Calculated properties

* Cr4AgHgSe8 in F-43m: GGA-PBEsol enthalpy of formation -0.40 eV atom⁻¹
* Rb4AuO4 in I4/m: r²SCAN Au atomic magnetic moment μ(Au) 0.24 Bohr magnetons, O atomic magnetic moment μ(O) 0.16 Bohr magnetons
* Bi2SeS2 in R-3m: HSE06 + SOC intrinsic Seebeck coefficient at 300 K with DOS scattering -1000 μV/K, intrinsic Seebeck coefficient at 600 K with DOS scattering -522 μV/K, intrinsic Seebeck coefficient at 900 K with DOS scattering -346 μV/K
* Ti6MnGe in P21/m: r²SCAN (remark: the magnetic order is undecided) maximum magnetic moment on an individual atom 3.38 Bohr magnetons, saturation magnetisation μ_0M_s 0.15 T, absolute spin polarisation at the Fermi level 25 %, magnetic energy difference ΔE = E_other − EFM (lowest-energy other order) 2 meV per magnetic atom
* perovskite LiNiH3, N at the H position (N_H), 1-in-24 replacement: PBEsol+SOC average DOS within approximately ±0.4 eV of the Fermi level 0.181 states/eV per atom, net spin magnetisation per cell 1.661 Bohr magnetons, largest atomic spin magnetic moment 0.551 Bohr magnetons, largest magnitude of the atomic orbital moment μL 0.014 Bohr magnetons
* Zr2CuSb3 in P-4m2, wavelength: 830, thickness: 10: r2SCAN+rVV10 CIE b* 0.0, chroma 2, solar-weighted absorptance of a planar surface 49 %, light transmittance τv of a layer of thickness 10 nm under daylight illumination 31 %, bandwidth of hyperbolic dispersion 0.05 eV, reflectance difference between polarizations at 830 nm 6 points
* CrPt2Ni in P4/mmm, Co at the Cr position (Co_Cr), 1-in-8 replacement: r²SCAN average DOS within approximately ±0.4 eV of the Fermi level 0.921 states/eV per atom, near-EF spin polarization 13.76 %, net spin magnetisation per cell 31.07 Bohr magnetons, largest atomic spin magnetic moment 3.146 Bohr magnetons
* (0 0 1) AgZn2GaSe4 surface in I-42m, terminated by half a plane of Zn, with 2 Se beneath, from the bulk band edges: r²SCAN valence band maximum below the vacuum level 5.51 eV
* Sc2SiS in R-3m, mobile holes (h⁺): r2SCAN + SOC (remark: The undoped crystal's own electrons and holes change the coefficient by 10 μV/K or more up to 10²¹ per cm³ at 300 K, up to 10²¹ at 600 K and up to 10²¹ at 900 K, and the second set's often at heavier doping and lower temperature too. Those values, of which some even have their sign reversed, hang on the overlap, and on giving electrons and holes the same relaxation time. r2SCAN can close a real gap. HSE06 gives these bands no gap) thermopower at 600 K for a doping level of 1e+18 cm⁻³ -11 μV/K, thermopower at 600 K for a doping level of 1e+19 cm⁻³ -11 μV/K, thermopower at 600 K for a doping level of 1e+20 cm⁻³ -11 μV/K, thermopower at 600 K for a doping level of 1e+21 cm⁻³ -9 μV/K
* Ba2Sm2Fe4O11 in Cmmm: r2SCAN+U mean net atomic charge of Ba from Bader analysis 1.56 e, mean net atomic charge of Sm from Bader analysis 2.22 e, mean net atomic charge of Fe from Bader analysis 1.84 e, mean net atomic charge of O from Bader analysis -1.36 e
* Rb3CrF6 in Fm-3m: r2SCAN+U (remark: has imaginary modes) min. phonon freq. (imag. as negative) -75 cm^-1, highest phonon frequency ω_max 592 cm^-1, highest zone-center longitudinal optical phonon frequency 590 cm^-1
* Pu2OCl3 in C2/m: r2SCAN+U magnitude of ms(Pu) with SOC 4.42 Bohr magnetons
* Sc2Ta4In3C3 in C2/c: r²SCAN mean Bader basin volume V_Bader of Sc 10.4 Å³, mean Bader basin volume V_Bader of Ta 15.2 Å³, mean Bader basin volume V_Bader of In 25.1 Å³, mean Bader basin volume V_Bader of C 12.8 Å³
* Ta2Te2Se in C2/m: r2SCAN+rVV10 Fermi-level DOS including spin-orbit effects 0.41 per eV per atom
* Sr-åkermanite (Sr2MgSi2O7) in P-421m, at 300 K: r²SCAN phonon frequency below which 50% of the heat is carried for a grain size of 100 nm 69 cm^-1, phonon frequency below which 90% of the heat is carried for a grain size of 100 nm 384 cm^-1
* ScIn2Hf4N7 in C2/m, Pb substituting for In, 1 in 4: HSE average DOS within approximately ±0.4 eV of the Fermi level 0.132 states/eV per atom
* an amorphous solid of 31.2% In2O3, 31.2% Ga2O3, 37.5% ZnO by moles: r2SCAN+rVV10 (remark: a learned potential made the glass) density d 5.99 g/cc
* AgZrGe2O7 in C2: r²SCAN (remark: has imaginary modes; without LO-TO splitting) highest phonon wavenumber at q = 0 (without LO–TO splitting) 918 cm^-1
* Ba2ZnTeSe5 in Cmc21: r2SCAN+rVV10 shifted to the HSE06 gap long-wavelength limit of the optical refractive index n∞ 3.17, optical dielectric constant 10.1, n(589 nm) 4.21, static electronic birefringence 0.407, birefringence value (Δn) at λ = 589 nm 1.622, optical absorption edge at 1 μm⁻¹ (direct transitions only) 1.36 eV
* SrPtP6 in C2/m: SOGGA (remark: doubtful: the gap is so narrow that the bands may be crossed or inverted) calculated E_gap 0.03 eV
* In0.111Al0.889Sb in F-43m, random alloy: r2SCAN+rVV10 energy of mixing 2.4 meV atom⁻¹, Ω (regular solution model) 0.048 eV per shared site, ρ_calc 4.43 g/cc, excess volume relative to Vegard's law -0.2 %
* CSe2 (carbon diselenide) in Pa-3: r2SCAN+rVV10 cell parameter a 7.062 angstrom, ρ_calc 3.205 g/cc, average nearest-neighbor distance 1.692 angstrom, shortest bond length from C to its first coordination sphere 1.692 angstrom, longest C bond length in the first coordination shell 1.692 angstrom
* Cd0.8125Mg0.1875S0.5Te0.5–Cd0.5Mg0.5Se heterointerface, coherently strained to (001)-oriented ZnTe: HSE06 + SOC conduction-band edge of Cd0.5Mg0.5Se above that of Cd0.8125Mg0.1875S0.5Te0.5 0.072 eV, valence-band edge of Cd0.8125Mg0.1875S0.5Te0.5 above that of Cd0.5Mg0.5Se 0.674 eV, calculated energy gap of Cd0.8125Mg0.1875S0.5Te0.5 1.563 eV, calculated energy gap of Cd0.5Mg0.5Se 2.309 eV
* Cu2MoO5 in C2/m, T/K = 300: r²SCAN frequency at which the normalised accumulated lattice thermal conductivity reaches 50% 43 cm^-1, frequency at which the normalised accumulated lattice thermal conductivity reaches 90% 225 cm^-1